First-principles data

r2SCAN+U and PBEsol+U run on Sr3Cr2TiO9 (C2) finished: elastic stiffness constant C46 = 5.0 GPa
r2SCAN run on Ti4InGe7 (I-4m2) finished: product of resistivity and electron mean free path along the least favourable axis = 87.2 ×10⁻¹⁶ Ω m²
HSE06+D3(BJ) run on Hf2VS2Se4 (Cm) finished: total magnetic moment per atom = 0.2 Bohr magnetons per atom
r2SCAN+U run on LiNbO3-type MnSnO3 finished: dE_g/dP = 25.2 meV/GPa, calculated volume deformation potential of the band gap aV = -4.49 eV, calculated direct-gap volume deformation potential aV = -4.55 eV, volume scaling exponent of the magnetic moment = 0.08, B = 178 GPa; vs experiment: MnSnO3 (perovskite, Pnma): bulk modulus 196 GPa (powder, isothermal, high-pressure phase, extrapolated to zero pressure, K' assumed 4, diamond anvil cell XRD)
r2SCAN+SOC run on SrGa2O4 (P21/c), electrons finished: thermopower S with 1e+18 carriers/cm³ at 900 K = -512 uV/K, thermopower S with 1e+19 carriers/cm³ at 900 K = -316 uV/K, thermopower S with 1e+20 carriers/cm³ at 900 K = -140 uV/K
r2SCAN+SOC run on SrSnSiS4 (P2_1/m), valence-band holes finished: maximum S²σ/τ at 300 K = 11 ×10¹⁰ W/(m K² s), maximum S²σ/τ at 600 K = 22 ×10¹⁰ W/(m K² s), maximum S²σ/τ at 900 K = 27 ×10¹⁰ W/(m K² s)
r2SCAN+U run on K3NiPd3O8 (C2/m) finished: number of 2p electrons per oxygen atom in filled states = 5.0, DOS-weighted average of E − E_VBM over occupied O 2p states = -3.50 eV
r2SCAN run on CaNiRuGa2 (I-4m2) finished: Vzz(Ga) = -5.99 ×10²¹ V/m², electric field gradient asymmetry η at the gallium nucleus = 0.33, magnitude of e²qQ/h at the Ga site = 24.8 MHz, position of the highest-frequency peak in the gallium NQR spectrum = 12.6 MHz